Os₃PuK₂O₁₂ [C2, No. 5] | r2SCAN | states at the Fermi level per eV per atom of its element (Pu 6d) 0.067 | states at the Fermi level per eV per atom of its element (Pu 5f) 0.67 | states at the Fermi level per eV per atom of its element (Os 5d) 0.98 | states at the Fermi level per eV per atom of its element (O 2p) 0.21
Co₇Mn₉ [Pm-3m, No. 221] | r2SCAN | states at the Fermi level per eV per atom of its element (Mn 3d) 0.46 | states at the Fermi level per eV per atom of its element (Co 3d) 0.60
La4Pt3Ag [Pmm2] | r2SCAN | states at the Fermi level per eV per atom of its element (La 5d) 1.02 | states at the Fermi level per eV per atom of its element (La 4f) 0.10 | states at the Fermi level per eV per atom of its element (Pt 5d) 0.12 | states at the Fermi level per eV per atom of its element (Ag 4d) 0.042
TbCo2Ge2 [I4/mmm] | r2SCAN | states at the Fermi level per eV per atom of its element (Tb 5d) 0.49 | states at the Fermi level per eV per atom of its element (Co 3d) 0.69 | states at the Fermi level per eV per atom of its element (Ge 4s) 0.026 | states at the Fermi level per eV per atom of its element (Ge 4p) 0.20
Ba3Pd3Zn8 [Immm] | r2SCAN | states at the Fermi level per eV per atom of its element (Ba 5d) 0.75 | states at the Fermi level per eV per atom of its element (Pd 4d) 0.14 | states at the Fermi level per eV per atom of its element (Zn 3d) 0.007
Pd5AuIn4 [P4/mmm] | r2SCAN | states at the Fermi level per eV per atom of its element (Pd 4d) 0.22 | states at the Fermi level per eV per atom of its element (Au 5d) 0.082 | states at the Fermi level per eV per atom of its element (In 5s) 0.074 | states at the Fermi level per eV per atom of its element (In 5p) 0.31
IrRhCr₂ [Cmmm, No. 65] | r2SCAN | states at the Fermi level per eV per atom of its element (Cr 3d) 0.99 | states at the Fermi level per eV per atom of its element (Rh 4d) 0.63 | states at the Fermi level per eV per atom of its element (Ir 5d) 0.82
Pd6Pt2Cu [C2/m] | r2SCAN | states at the Fermi level per eV per atom of its element (Pd 4d) 1.19 | states at the Fermi level per eV per atom of its element (Pt 5d) 1.28 | states at the Fermi level per eV per atom of its element (Cu 3d) 0.52
Nb₂Ta₂Ti₃ [C2/m, No. 12] | r2SCAN | states at the Fermi level per eV per atom of its element (Ti 3d) 1.23 | states at the Fermi level per eV per atom of its element (Ta 5d) 0.93 | states at the Fermi level per eV per atom of its element (Nb 4d) 0.90
Ga₃PtV₁₂ [Pmmm, No. 47] | r2SCAN | states at the Fermi level per eV per atom of its element (V 3d) 1.16 | states at the Fermi level per eV per atom of its element (Pt 5d) 0.23 | states at the Fermi level per eV per atom of its element (Ga 4s) 0.021 | states at the Fermi level per eV per atom of its element (Ga 4p) 0.22
CuCaSrGe₃ [Fmmm, No. 69] | r2SCAN | states at the Fermi level per eV per atom of its element (Sr 4d) 0.15 | states at the Fermi level per eV per atom of its element (Ca 3d) 0.17 | states at the Fermi level per eV per atom of its element (Cu 3d) 0.042 | states at the Fermi level per eV per atom of its element (Ge 4s) 0.004 | states at the Fermi level per eV per atom of its element (Ge 4p) 0.15
TbOsB4 [Pbam] | r2SCAN | states at the Fermi level per eV per atom of its element (Tb 5d) 0.14 | states at the Fermi level per eV per atom of its element (Os 5d) 0.35 | states at the Fermi level per eV per atom of its element (B 2p) 0.071
Co₃ScGeC [P6/mmm, No. 191] | r2SCAN | states at the Fermi level per eV per atom of its element (Sc 3d) 0.30 | states at the Fermi level per eV per atom of its element (Co 3d) 0.28 | states at the Fermi level per eV per atom of its element (Ge 4s) 0.007 | states at the Fermi level per eV per atom of its element (Ge 4p) 0.073 | states at the Fermi level per eV per atom of its element (C 2p) 0.098
Ag₅As [Cm, No. 8] | r2SCAN | states at the Fermi level per eV per atom of its element (Ag 4d) 0.037 | states at the Fermi level per eV per atom of its element (As 4s) 0.046 | states at the Fermi level per eV per atom of its element (As 4p) 0.43
GaMn [R-3m, No. 166] | r2SCAN | states at the Fermi level per eV per atom of its element (Mn 3d) 0.72 | states at the Fermi level per eV per atom of its element (Ga 4s) 0.040 | states at the Fermi level per eV per atom of its element (Ga 4p) 0.24
Ta₄BSe₅ [C2/m, No. 12] | r2SCAN | states at the Fermi level per eV per atom of its element (Ta 5d) 0.37 | states at the Fermi level per eV per atom of its element (B 2p) 0.025 | states at the Fermi level per eV per atom of its element (Se 4p) 0.084
La3Cu2In7 [Cmmm] | r2SCAN | states at the Fermi level per eV per atom of its element (La 5d) 0.95 | states at the Fermi level per eV per atom of its element (La 4f) 0.080 | states at the Fermi level per eV per atom of its element (Cu 3d) 0.13 | states at the Fermi level per eV per atom of its element (In 5s) 0.046 | states at the Fermi level per eV per atom of its element (In 5p) 0.36
Sc3SbSe2 [C2/c] | r2SCAN | states at the Fermi level per eV per atom of its element (Sc 3d) 0.90 | states at the Fermi level per eV per atom of its element (Sb 5s) 0.005 | states at the Fermi level per eV per atom of its element (Sb 5p) 0.11 | states at the Fermi level per eV per atom of its element (Se 4p) 0.053
Sc2HfN3 [P-3m1] | r2SCAN | states at the Fermi level per eV per atom of its element (Sc 3d) 0.25 | states at the Fermi level per eV per atom of its element (Hf 5d) 0.34 | states at the Fermi level per eV per atom of its element (N 2p) 0.061
Ir₆WTi [P4/mmm, No. 123] | r2SCAN | states at the Fermi level per eV per atom of its element (Ti 3d) 0.15 | states at the Fermi level per eV per atom of its element (W 5d) 0.18 | states at the Fermi level per eV per atom of its element (Ir 5d) 0.29
Pd₃SrBa₇ [Cm, No. 8] | r²SCAN+rVV10 | states at the Fermi level per eV per atom of its element (Ba 5d) 0.51 | states at the Fermi level per eV per atom of its element (Sr 4d) 0.29 | states at the Fermi level per eV per atom of its element (Pd 4d) 0.030
MoAs₂ [C2/m, No. 12] | r2SCAN | states at the Fermi level per eV per atom of its element (Mo 4d) 0.59 | states at the Fermi level per eV per atom of its element (As 4s) 0.027 | states at the Fermi level per eV per atom of its element (As 4p) 0.13
Pt₆Rh₂Co [Fmmm, No. 69] | r2SCAN | states at the Fermi level per eV per atom of its element (Co 3d) 0.63 | states at the Fermi level per eV per atom of its element (Rh 4d) 1.40 | states at the Fermi level per eV per atom of its element (Pt 5d) 0.78
SrNi3Rh4O12 [Im-3] | r²SCAN+U | states at the Fermi level per eV per atom of its element (Sr 4d) 0.023 | states at the Fermi level per eV per atom of its element (Ni 3d) 0.22 | states at the Fermi level per eV per atom of its element (Rh 4d) 0.73 | states at the Fermi level per eV per atom of its element (O 2p) 0.28